According to MACE-MPA-0 (machine-learned potential), Zn3In3Si2TaO14 (P321, trigonal) (remark: without LO-TO splitting) has a highest zone-center phonon of 966 cm-1.
At the rVV10 level, AlSiTe3 (C2/m, monoclinic) (+1.5% biaxial strain in the (001) plane) shows a lowest optical phonon at the zone centre (negative if imaginary) of 57.93 cm⁻¹.